SeO2 (space group P2_12_12_1, no. 19), (001) surface plane, O-terminated, with Se beneath, from the bulk band edges by DFT-HSE06 → surface electron affinity 4.5 eV